DFT results

crystal, symmetry, system, functional, remark, result, measured
TaCrGe, #62, -, r²SCAN, -, nearest neighbours (Cr–Ge) 2.47 Å; nearest neighbours (Ta–Ge) 2.65 Å, -
BaTl2Sb, #99, 121Sb Mössbauer spectrum, r2SCAN+rVV10, -, isomer shift against InSb (Sb) -0.09 mm/s; quadrupole coupling (Sb) -3.00 mm/s; field gradient Vzz (Sb) 6.85 ×10²¹ V/m²; field gradient's asymmetry (Sb) 0.00, -
SrZrGeO5, C2/c, -, r2SCAN+rVV10, -, bulk modulus 110 GPa, -
Cs4Au2AsP, #38, -2.4% uniaxial strain along [100], TASK, -, mean electron mass 0.42 electron masses, -
NaCoTiSe3, #11, -, r²SCAN, -, distance to the next valence band of its spin 0.16 eV, -
C9H7NaO7, #2, electrons, r2SCAN + SOC, "The electrons are so heavy that they may hop rather than move in bands, which the calculation assumes", Seebeck coefficient at 900 K (doping 1e+18 per cm³) -768 μV/K; Seebeck coefficient at 900 K (doping 1e+19 per cm³) -570 μV/K; Seebeck coefficient at 900 K (doping 1e+20 per cm³) -371 μV/K; Seebeck coefficient at 900 K (doping 1e+21 per cm³) -166 μV/K, -
Sr2Al2O5, #46, -, r²SCAN, -, largest Pockels coefficient 1.03 pm/V; largest n3r 6.04 pm/V; largest n3r over the permittivity along the field 0.49 pm/V, -
Cs2HgGeSe4, #121, -, HSE, -, calculated band gap 2.62 eV, -
Cu2CdGeTe2Se2, #42, N at the Te position (N_{Te}), r2SCAN+rVV10 with HSE06 band edges, -, transition level above valence band (0/-1) 0.03 eV; transition level below conduction band (0/-1) 0.58 eV, -
(1 0 1)-oriented Pd3PtS4 surface, #84, Pd termination above 2 S, r²SCAN, -, tensile surface stress averaged over directions 0.2 N/m, -
Sc3Ag2Al7, #166, -, r²SCAN, -, reflectance (450 nm) 58 %; reflectance (550 nm) 58 %; reflectance (633 nm) 58 %; reflectance (650 nm) 58 %, -
Hf2CuAg, #35, -, LDA, doubtful: it includes the strain energy of another functional's geometry, energy of mixing from HfCu and HfAg in the P4/nmm structure 18.86 meV/atom, -
CsMgBeBr5, #1, -, DD-RSH-CAM, -, calculated smallest direct gap 7.569 eV, -
rutile VO2, #136, spins up-down-up-down, WC, "doubtful: differences from other cells or methods may come from unequal k-meshes, smearings or other settings", largest spin moment on one atom 0.035 μB, -
anti-K2NiF4-type K4OBr2, -, -, r2SCAN + SOC, -, "undoped Seebeck coefficient (a, 900 K) -374 μV/K; undoped Seebeck coefficient (c, 900 K) -830 μV/K", -
Sr2IrPtN2, Pmmm, -, HISS, -, calculated band gap 0.00 eV, -
PbTaSe2, #187, -, rev-vdW-DF2, -, net moment 0.00 μB per atom, -
AlZr4Se8, #216, -, r²SCAN, -, bulk modulus 61 GPa, -
Rb4AgH5, #166, on the lattice of Rb4KH5, evGW@r2SCAN, -, calculated band gap 3.16 eV, -
"P63/mmc Ru(10-11) on C2/c Y2SiO5(11-1), fit 2", -, -, r2SCAN+rVV10, this method failed a lab check: work of separation, work of separation 1.36 J/m², -
C10H10F6IN2P, #12, -, HSE06+D3(BJ), doubtful, hole mass (harmonic mean over directions) 1.594 m_e, -
TaMo8, #139, +1.5% biaxial strain in the (100) plane, GGA-PBEsol, -, "density of states within about 0.2 eV of the Fermi level 0.569 states/eV per atom; energy relative to the unstrained cell 10.65 meV/atom; mean in-plane stress, positive in tension 7.438 GPa", -
Rb2SnTe5, #140, -, r2SCAN+rVV10, -, energy above hull 0.0 meV/atom; cohesive energy 2.87 eV/atom; density 5.28 g/cm³; formation energy with spin-orbit coupling -0.656 eV/atom, Rb2SnTe5 (tetragonal): density 5.31 g/cm³ (X-ray density)
SrAu4Ga, #63, -, r²SCAN, -, interband ε2 (0.5 eV) 78; interband ε2 (0.75 eV) 67; interband ε2 (1 eV) 49; interband ε2 (1.25 eV) 38; interband ε2 (1.5 eV) 25; interband ε2 (2 eV) 15, -